Calculated properties

Ga₂SiO₅ (P2₁/m) by DFT-r2SCAN => volume of the conventional unit cell 337.0 Å³, number of atoms in the cell 32